{"compound": "Pd3Ag", "space_group": "C2/m", "method": "HSE06 hybrid DFT", "volume of the conventional unit cell [Å³]": 124.3, "number of atoms in the cell": 8}
{"compound": "NbCo", "space_group": "#10", "method": "DFT (PBEsol)", "volume of the conventional unit cell [Å³]": 81.61, "number of formula units Z": 3, "volume per atom [Å³]": 13.60}
{"compound": "Sr2Ni2Pd4Sn", "space_group": "C2", "method": "DFT (PBEsol)", "volume of the conventional unit cell [Å³]": 333.8, "number of atoms in the cell": 18, "volume per atom [Å³]": 18.55}
{"compound": "Cd2ZnO3", "space_group": "#9", "method": "r2SCAN meta-GGA", "volume of the conventional unit cell (24 atoms) [Å³]": 350.3}
{"compound": "double perovskite Ba2LuRuO6", "method": "optPBE-vdW", "volume of the conventional unit cell (Z = 4) [Å³]": 584.0}
{"compound": "CdZnNb2S7", "space_group": "C2", "method": "PET-OMat-S+D3(BJ) (machine-learned potential)", "volume of the conventional unit cell (22 atoms) [Å³]": 517.2}
{"compound": "Sr2BiCoTi2O9", "space_group": "#158", "method": "r2SCAN+rVV10", "volume of the conventional unit cell [Å³]": 340.8, "number of formula units Z": 2}
{"compound": "smithsonite (zinc(II) carbonate)", "space_group": "#167", "method": "PBE+U", "volume of the conventional unit cell (hexagonal axes) [Å³]": 294.4, "number of atoms in the cell": 30}
{"compound": "Ni5Sb", "space_group": "#65", "method": "optB88-vdW", "volume of the conventional unit cell [Å³]": 148.8, "number of formula units Z": 2}
{"compound": "InAl2As3", "space_group": "P3m1", "method": "PET-OMat-S (machine-learned potential)", "volume of the conventional unit cell [Å³]": 152.7, "number of atoms in the cell": 6, "volume per atom [Å³]": 25.45}
{"compound": "K2Nb2WO9", "space_group": "#8", "method": "r2SCAN meta-GGA", "volume of the conventional unit cell (28 atoms) [Å³]": 376.0}
{"compound": "Cd3Zn2Te5", "space_group": "Cm", "method": "DFT (PBEsol)", "volume of the conventional unit cell [Å³]": 630.4, "number of formula units Z": 2}
{"compound": "Ca2SrZr3O9", "space_group": "#123", "method": "DFT (PBE)", "volume of the conventional unit cell [Å³]": 214.1, "number of atoms in the cell": 15}
{"compound": "ZrNi2Sn2", "space_group": "P4/nmm", "method": "r2SCAN meta-GGA", "volume of the conventional unit cell [Å³]": 179.3, "number of formula units Z": 2}
{"compound": "C14 Laves phase HfCr2", "method": "PET-OMat-S (machine-learned potential)", "volume of the conventional unit cell [Å³]": 178.2, "number of atoms in the cell": 12, "volume per atom [Å³]": 14.85}
{"compound": "C12H8MnN6O5", "space_group": "#2", "method": "r2SCAN+rVV10", "volume of the conventional unit cell [Å³]": 627.2, "number of atoms in the cell": 64}
{"compound": "spinel zinc manganese oxide", "method": "revPBE", "volume of the conventional unit cell [Å³]": 319.8, "number of atoms in the cell": 28}
{"compound": "Pd7Zn", "space_group": "#139", "method": "HSE06 hybrid DFT", "volume of the conventional unit cell [Å³]": 235.9, "number of formula units Z": 2}
{"compound": "HfNi2B4", "space_group": "#71", "method": "r2SCAN meta-GGA", "volume of the conventional unit cell [Å³]": 124.7, "number of formula units Z": 2}
{"compound": "Fr2KBiH2F4", "space_group": "I4/mmm", "method": "PET-MAD-S 1.6 (machine-learned potential)", "volume of the conventional unit cell (Z = 2) [Å³]": 455.8, "volume per atom [Å³]": 22.79}
{"compound": "Fe3Cl8", "space_group": "#164", "method": "r2SCAN+rVV10", "volume of the conventional unit cell (Z = 1) [Å³]": 240.4}
{"compound": "Mg4Te3Se", "space_group": "P63mc", "method": "MS2", "volume of the conventional unit cell [Å³]": 506.2, "number of formula units Z": 2}
{"compound": "Ta2HfW3", "space_group": "Cmmm", "method": "SOGGA11", "volume of the conventional unit cell (12 atoms) [Å³]": 212.0}
{"compound": "GaB3N2P2", "space_group": "#6", "method": "GFN1-xTB (tight binding)", "volume of the conventional unit cell (8 atoms) [Å³]": 101.4}
{"compound": "Y3Sc7O14", "space_group": "Cm", "method": "r2SCAN meta-GGA", "volume of the conventional unit cell (Z = 2) [Å³]": 557.8}
{"compound": "LaCuCoP2", "space_group": "#119", "method": "DFT-LDA", "volume of the conventional unit cell [Å³]": 150.2, "number of atoms in the cell": 10}
{"compound": "Pt2RuAl4", "space_group": "R3m", "method": "r2SCAN+rVV10", "volume of the conventional unit cell (hexagonal axes) [Å³]": 311.6, "number of atoms in the cell": 21}
{"compound": "Ca4ZnTe5", "space_group": "#166", "method": "PET-MAD-S 1.6 (machine-learned potential)", "volume of the conventional unit cell (hexagonal axes, Z = 3) [Å³]": 920.7}
{"compound": "InGaPSb", "space_group": "P3m1", "method": "DFT (PBEsol)", "volume of the conventional unit cell [Å³]": 107.6, "number of atoms in the cell": 4}
{"compound": "Zr6PtIn", "space_group": "#200", "method": "HSE12", "volume of the conventional unit cell (8 atoms) [Å³]": 169.4, "volume per atom [Å³]": 21.18}
{"compound": "Na3LiTeO5", "space_group": "P-1", "method": "r2SCAN meta-GGA", "volume of the conventional unit cell [Å³]": 233.8, "number of atoms in the cell": 20}
{"compound": "CaVO2", "space_group": "#166", "method": "r2SCAN+U", "volume of the conventional unit cell (hexagonal axes, Z = 3) [Å³]": 139.3}